Computed values

r²SCAN+rVV10 predicts that β-InI3 has a field gradient Vzz at I of 69.86 10²¹ V/m², an asymmetry η of the gradient at I of 0.00 and a frequency of ¹²⁷I's highest NQR line of 348.6 MHz.

r²SCAN+rVV10 gives SiH2I2 (space group Fmm2, no. 42) a field gradient Vzz at I of 71.05 10²¹ V/m², an asymmetry η of the gradient at I of 0.13 and a frequency of ¹²⁷I's highest NQR line of 353.3 MHz.